LaTi2Al20 (space group Fd-3m) by RPBE → conventional cell volume 3277 Å³, number of formula units Z 8, volume per atom 17.81 Å³
Ni2B (space group I4/mcm) by HSE06 → cell volume V 102.1 Å³, number of atoms in the cell 12, volume per atom 8.505 Å³